{"compound": "CH5N5O6PbS", "space_group": "P-1", "method": "r²SCAN+rVV10 shifted to the HSE06 gap", "onset of direct absorption at 1 per μm [eV]": 4.13, "computed onset above band gap [eV]": 0.17, "onset of direct absorption at 10 per μm [eV]": 4.52, "direct absorption at 589 nm [per μm]": 0.00, "efficiency of an ideal solar cell 0.5 μm thick by direct absorption [%]": 0.0}
{"compound": "TaUNa₂O₆", "space_group": "P4mm", "method": "r²SCAN+U shifted to the HSE06 gap", "onset of direct absorption at 1 per μm [eV]": 5.05, "computed onset above band gap [eV]": 1.25, "onset of direct absorption at 10 per μm [eV]": 5.16, "direct absorption at 589 nm [per μm]": 0.00, "efficiency of an ideal solar cell 0.5 μm thick by direct absorption [%]": 0.0}
{"compound": "C₁₃H₁₀ClNO", "space_group": "P1̄", "method": "r²SCAN+rVV10 shifted to the HSE06 gap", "onset of direct absorption at 1 per μm [eV]": 4.07, "computed onset above band gap [eV]": 0.05, "onset of direct absorption at 10 per μm [eV]": 4.12, "direct absorption at 589 nm [per μm]": 0.00, "efficiency of an ideal solar cell 0.5 μm thick by direct absorption [%]": 0.0}
{"compound": "RbNaInBr3", "space_group": "P21/m", "method": "r²SCAN+rVV10 shifted to the HSE06 gap", "onset of direct absorption at 1 per μm [eV]": 3.98, "computed onset above band gap [eV]": 0.28, "onset of direct absorption at 10 per μm [eV]": 4.19, "direct absorption at 589 nm [per μm]": 0.00, "efficiency of an ideal solar cell 0.5 μm thick by direct absorption [%]": 0.2}
{"compound": "potassium lanthanum sulfide", "space_group": "P6₃/mmc", "method": "r²SCAN+rVV10 shifted to the HSE06 gap", "onset of direct absorption at 1 per μm [eV]": 3.73, "computed onset above band gap [eV]": 0.29, "onset of direct absorption at 10 per μm [eV]": 3.85, "direct absorption at 589 nm [per μm]": 0.00, "efficiency of an ideal solar cell 0.5 μm thick by direct absorption [%]": 0.4}
{"compound": "KLiTcCl6", "space_group": "P-31c", "method": "r²SCAN+rVV10 shifted to the HSE06 gap", "onset of direct absorption at 1 per μm [eV]": 3.40, "computed onset above band gap [eV]": 0.08, "onset of direct absorption at 10 per μm [eV]": 3.53, "direct absorption at 589 nm [per μm]": 0.00, "efficiency of an ideal solar cell 0.5 μm thick by direct absorption [%]": 1.3}
{"compound": "AgSbSiO₅", "space_group": "Pnna", "method": "r²SCAN shifted to the HSE06 gap", "onset of direct absorption at 1 per μm [eV]": 4.53, "computed onset above band gap [eV]": 0.93, "onset of direct absorption at 10 per μm [eV]": 5.88, "direct absorption at 589 nm [per μm]": 0.00, "efficiency of an ideal solar cell 0.5 μm thick by direct absorption [%]": 0.1}
{"compound": "PtCoY₂O₆", "space_group": "P2₁/c", "method": "r²SCAN+U shifted to the HSE06 gap", "onset of direct absorption at 1 per μm [eV]": 3.84, "computed onset above band gap [eV]": 0.40, "onset of direct absorption at 10 per μm [eV]": 4.10, "direct absorption at 589 nm [per μm]": 0.00, "efficiency of an ideal solar cell 0.5 μm thick by direct absorption [%]": 0.3}
{"compound": "Er₂(C₂O₄)(HPO₃)₂·4H₂O", "space_group": "P1̄", "method": "r²SCAN shifted to the HSE06 gap", "remark": "4f levels left out", "onset of direct absorption at 1 per μm [eV]": 5.70, "computed onset above band gap [eV]": 0.08, "onset of direct absorption at 10 per μm [eV]": 6.43, "direct absorption at 589 nm [per μm]": 0.00, "efficiency of an ideal solar cell 0.5 μm thick by direct absorption [%]": 0.0}
{"compound": "calcium manganese pyrophosphate", "space_group": "P1̄", "method": "r²SCAN+U shifted to the HSE06 gap", "onset of direct absorption at 1 per μm [eV]": 6.39, "computed onset above band gap [eV]": 0.59, "onset of direct absorption at 10 per μm [eV]": 7.99, "direct absorption at 589 nm [per μm]": 0.00, "efficiency of an ideal solar cell 0.5 μm thick by direct absorption [%]": 0.0}
{"compound": "Li3BiO4", "space_group": "P42/mnm", "method": "r²SCAN shifted to the HSE06 gap", "onset of direct absorption at 1 per μm [eV]": 3.01, "computed onset above band gap [eV]": 0.32, "onset of direct absorption at 10 per μm [eV]": 3.23, "direct absorption at 589 nm [per μm]": 0.00, "efficiency of an ideal solar cell 0.5 μm thick by direct absorption [%]": 3.9}
{"compound": "Ta₂PbBa₃O₉", "space_group": "P3̄m1", "method": "r²SCAN shifted to the HSE06 gap+SOC", "onset of direct absorption at 1 per μm [eV]": 3.83, "computed onset above band gap [eV]": 0.31, "onset of direct absorption at 10 per μm [eV]": 4.01, "direct absorption at 589 nm [per μm]": 0.00, "efficiency of an ideal solar cell 0.5 μm thick by direct absorption [%]": 0.3}